First-principles data

Within Boltzmann equation in PET-OMat, on a structure that the potential relaxed and DFT didn't, Cu3WO6 (space group Pa-3) (temperature: 300) is found to have a mean width of the phonons, as a share of their frequency, at 300 K by the Boltzmann equation in a learned potential of 5.58 %, a share of the lattice thermal conductivity that is tunnelling between modes at 300 K by the Boltzmann equation in a learned potential of 25.05 %, a share of the heat-carrying phonons' scattering that is by four-phonon collisions at 300 K by the Boltzmann equation in a learned potential of 10.1 % and a free path beyond which half of the heat is carried at 300 K by the Boltzmann equation in a learned potential of 56.8 nm.